DFT results

Formula & Symmetry & Method & Remark & Result \\
\hline
Zr3Mn2 & C2/c & r2SCAN & - & E_hull 103 meV per atom; E_coh 4.71 eV/atom; density of states at the Fermi energy 0.98 per eV per atom; unenhanced Sommerfeld coefficient γ 11.50 mJ/(mol K²); ρ 6.41 g/cm³ \\
NiFe4W & No. 216 & r2SCAN & - & E_hull 248 meV per atom; E_coh 5.01 eV/atom; density of states at the Fermi energy 0.87 per eV per atom; unenhanced Sommerfeld coefficient γ 12.30 mJ/(mol K²); ρ 10.8 g/cm³; ΔE_f with SOC 0.205 eV/atom \\
NbPd12Ga3 & P4/mmm & r2SCAN & - & E_hull 28 meV per atom; E_coh 4.49 eV/atom; density of states at the Fermi energy 0.54 per eV per atom; unenhanced Sommerfeld coefficient γ 20.5 mJ/(mol K²); ρ 11.05 g/cm³ \\
Ga9Pt2Dy3 & No. 71 & r2SCAN & 4f levels left out & E_hull 13 meV per atom; density of states at the Fermi energy 0.27 per eV per atom; unenhanced Sommerfeld coefficient γ 9.1 mJ/(mol K²); ρ 9.84 g/cm³; ΔE_f with SOC -0.758 eV/atom \\
Ir2NiSr3O9 & No. 164 & r2SCAN+U & - & E_hull 25 meV per atom; density of states at the Fermi energy 0.19 per eV per atom; unenhanced Sommerfeld coefficient γ 6.6 mJ/(mol K²); ρ 7.66 g/cm³; ΔE_f with SOC -1.977 eV/atom \\
SnGa3Ni12 & No. 123 & r2SCAN & - & E_hull 8 meV per atom; E_coh 4.46 eV/atom; density of states at the Fermi energy 0.56 per eV per atom; unenhanced Sommerfeld coefficient γ 21.0 mJ/(mol K²); ρ 9.35 g/cm³; ΔE_f with SOC -0.234 eV/atom \\
PtPd14Fe & No. 38 & r2SCAN & - & E_hull 22 meV per atom; E_coh 4.28 eV/atom; density of states at the Fermi energy 1.07 per eV per atom; unenhanced Sommerfeld coefficient γ 40.3 mJ/(mol K²); ρ 12.16 g/cm³; ΔE_f with SOC -0.045 eV/atom \\
AlZn6Ag5 & No. 12 & r2SCAN & - & E_hull 42 meV per atom; E_coh 2.24 eV/atom; density of states at the Fermi energy 0.25 per eV per atom; unenhanced Sommerfeld coefficient γ 7.1 mJ/(mol K²); ρ 8.54 g/cm³ \\
ZnPtMgSc & No. 216 & r2SCAN & - & E_hull 32 meV per atom; E_coh 3.98 eV/atom; density of states at the Fermi energy 0.48 per eV per atom; unenhanced Sommerfeld coefficient γ 4.48 mJ/(mol K²); ρ 8.08 g/cm³; ΔE_f with SOC -0.747 eV/atom \\
HgIBr3 & No. 12 & r2SCAN+rVV10 & - & E_hull 100 meV per atom; E_coh 1.58 eV/atom; density of states at the Fermi energy 0.11 per eV per atom; unenhanced Sommerfeld coefficient γ 1.25 mJ/(mol K²); ρ 4.96 g/cm³; ΔE_f with SOC -0.257 eV/atom \\
TcRbH2Cl8 & No. 2 & r2SCAN+rVV10 & - & E_hull 52 meV per atom; E_coh 2.94 eV/atom; density of states at the Fermi energy 0.23 per eV per atom; unenhanced Sommerfeld coefficient γ 6.6 mJ/(mol K²); ρ 2.62 g/cm³ \\
Ir2NiY2 & No. 71 & r2SCAN & - & E_hull 37 meV per atom; E_coh 6.14 eV/atom; density of states at the Fermi energy 0.55 per eV per atom; unenhanced Sommerfeld coefficient γ 6.50 mJ/(mol K²); ρ 10.79 g/cm³; ΔE_f with SOC -0.713 eV/atom \\